Computed values

ZnGa2SnP4 (I-42m), temperature: 300 by HSE06 => lattice thermal conductivity along c at 300 K by the Boltzmann equation in HSE06 49.38 W/(m K)